We ran r2SCAN+rVV10 with HSE06 band edges on interstitial Si in Al2SiTe (I-42d) and found that its trap level Et − Ev (2+/+) is 0.62 eV, its trap depth Ec − Et (2+/+) is 0.96 eV, its trap level Et − Ev (+/0) is 0.96 eV and its trap depth Ec − Et (+/0) is 0.62 eV. When a substitutional Mn impurity at the Sb site in LaBa2SbO6 (R-3, No. 148) is calculated with HSE06 (remark: further charges may be stable), the trap level Et − Ev (2-/3-) is 4.15 eV and the trap depth Ec − Et (2-/3-) is 1.71 eV. When an Al vacancy in AlGa3P4 (I-42m, No. 121) is calculated with r2SCAN with HSE06 band edges (remark: further charges may be stable), the trap level Et − Ev (3+/+) is 0.53 eV, the trap depth Ec − Et (3+/+) is 1.76 eV, the trap level Et − Ev (+/2-) is 1.05 eV, the trap depth Ec − Et (+/2-) is 1.24 eV, the trap level Et − Ev (2-/3-) is 1.54 eV and the trap depth Ec − Et (2-/3-) is 0.74 eV. We ran DD-RSH-CAM on H at an interstitial site in ZnCdTe2 (Cm, No. 8) and found that its trap level Et − Ev (+/-) is 1.23 eV and its trap depth Ec − Et (+/-) is 1.03 eV. We ran r2SCAN+rVV10 with HSE06 band edges on a substitutional Li impurity at the Mg site in AlMgYSe4 (Imma, No. 74) (remark: further charges may be stable) and found that its trap level Et − Ev (0/-) is 0.41 eV and its trap depth Ec − Et (0/-) is 0.99 eV. When a substitutional Fe impurity at the Hf site in Hf2ON2 (P1, No. 1) (Wyckoff site 1a, x = 0.53, y = 0.76, z = 0.72) is calculated with HSE06, the trap level Et − Ev (0/-) is 0.48 eV, the trap depth Ec − Et (0/-) is 2.68 eV, the trap level Et − Ev (-/2-) is 1.89 eV and the trap depth Ec − Et (-/2-) is 1.28 eV. When a substitutional Al impurity at the Si site in CaSiN2 (Pbca, No. 61) (Wyck. 8c, x/a = 0.18, y/b = 0.23, z/c = 0.44) is calculated with HSE06 (remark: further charges may be stable), the trap level Et − Ev (0/-) is 0.44 eV and the trap depth Ec − Et (0/-) is 4.30 eV. When a substitutional N impurity at the O site in Ag3BO3 (R-3c, No. 167) is calculated with r2SCAN with HSE06 band edges, the trap level Et − Ev (+/0) is 0.60 eV, the trap depth Ec − Et (+/0) is 1.62 eV, the trap level Et − Ev (0/-) is 1.54 eV and the trap depth Ec − Et (0/-) is 0.67 eV. We ran HSE06 on F on O's site next to a vacancy of O in wurtzite ZnO (P63mc) and found that its trap level Et − Ev (3+/+) is 1.19 eV and its trap depth Ec − Et (3+/+) is 1.34 eV. When a Se vacancy in HfCu2Te2Se (C2/m, No. 12) is calculated with DD-RSH-CAM, the trap level Et − Ev (2+/+) is 0.10 eV, the trap depth Ec − Et (2+/+) is 0.89 eV, the trap level Et − Ev (+/0) is 0.26 eV and the trap depth Ec − Et (+/0) is 0.74 eV. When F on Te's site in ZrOTe (P4/nmm) is calculated with r2SCAN+rVV10 with HSE06 band edges (remark: further charges may be stable), the trap level Et − Ev (+/0) is 1.25 eV and the trap depth Ec − Et (+/0) is 0.04 eV. We ran DD-RSH-CAM on a substitutional P impurity at the Si site in parawollastonite (CaSiO3) (4e site (0.23, 0.16, 0.91)) and found that its trap level Et − Ev (+/-) is 7.17 eV and its trap depth Ec − Et (+/-) is 1.95 eV. When an O vacancy in Ti4Sr3BaO12 (I4mm, No. 107) (Wyck. 8c, x/a = 0.25, y/b = 0.25, z/c = 0.51) is calculated with HSE06 (remark: further charges may be stable; By its imaginary polar vibration the perfect crystal would distort at 0 K, and these numbers are for the undistorted form), the trap level Et − Ev (2+/+) is 3.46 eV and the trap depth Ec − Et (2+/+) is 0.00 eV. When a substitutional C impurity at the O site in Sc6TeO12 (R-3, No. 148) (crystallographic site 18f, atomic coordinates (0.03, 0.19, 0.88)) is calculated with r2SCAN with HSE06 band edges, the trap level Et − Ev (-/2-) is 3.55 eV and the trap depth Ec − Et (-/2-) is 1.85 eV. When Cu at an interstitial site in beta-TeO3 is calculated with HSE06 (remark: further charges may be stable), the trap level Et − Ev (3+/2+) is 0.61 eV, the trap depth Ec − Et (3+/2+) is 2.32 eV, the trap level Et − Ev (2+/+) is 2.59 eV and the trap depth Ec − Et (2+/+) is 0.34 eV. We ran r2SCAN with HSE06 band edges on a substitutional Ti impurity at the Al site in Al2CaSiO6 (Cc, No. 9) (Wyckoff site 4a, x = 0.3, y = 0.4, z = 0.97) (remark: further charges may be stable) and found that its trap level Et − Ev (+/0) is 5.12 eV, its trap depth Ec − Et (+/0) is 1.52 eV, its trap level Et − Ev (0/2-) is 6.02 eV and its trap depth Ec − Et (0/2-) is 0.62 eV. We ran PBE0 on a substitutional Al impurity at the Si site next to a substitutional Al impurity at the Si site in HfSiO4 (I41/amd, No. 141) (remark: the host may rearrange around Al_Si–Al_Si(+2); the host may rearrange around Al_Si–Al_Si(+1)) and found that its trap level Et − Ev (2+/+) is 0.39 eV. When a substitutional Bi impurity at the Al site in amorphous Al2HfO5 (avg. over sites) is calculated with r2SCAN (remark: the same calculation in HSE06 failed its lab check; a learned potential made the glass), the trap level Et − Ev (2+/+) is 0.87 eV, the trap level Et − Ev (+/0) is 0.86 eV, the trap level Et − Ev (0/-) is 3.69 eV and the trap level Et − Ev (2+/0) is 0.86 eV. When a B vacancy in o-MgB12C2 (Wyckoff site 8h, x = 0, y = 0.09, z = 0.68) is calculated with r2SCAN with HSE06 band edges, the trap level Et − Ev (0/-) is 1.84 eV, the trap depth Ec − Et (0/-) is 1.10 eV, the trap level Et − Ev (-/2-) is 2.53 eV and the trap depth Ec − Et (-/2-) is 0.41 eV. When O vacancy in HoAsO4 (I41/amd) is calculated with DD-RSH-CAM (remark: further charges may be stable; 4f levels left out), the trap level Et − Ev (2+/0) is 3.76 eV and the trap depth Ec − Et (2+/0) is 4.35 eV. When a substitutional F impurity at the Te site in pyrite-type RuTe2 is calculated with HSE06, the trap level Et − Ev (+/0) is 0.74 eV and the trap depth Ec − Et (+/0) is 0.00 eV. We ran HSE06 on a substitutional N impurity at the Te site in Al2Cu2Te3S (C2, No. 5) (Wyck. 4c, x/a = 0.25, y/b = 0.72, z/c = 0.76) and found that its trap level Et − Ev (0/-) is 0.06 eV and its trap depth Ec − Et (0/-) is 2.00 eV. We ran r2SCAN with HSE06 band edges on a substitutional La impurity at the Sr site in CrSrO4 (I41/a, No. 88) (remark: further charges may be stable) and found that its trap level Et − Ev (+/0) is 2.79 eV and its trap depth Ec − Et (+/0) is 1.06 eV. When a substitutional Mg impurity at the La site in Ag3LaP2S8 (C2/c, No. 15) is calculated with r2SCAN with HSE06 band edges, the trap level Et − Ev (0/-) is 0.74 eV and the trap depth Ec − Et (0/-) is 2.30 eV.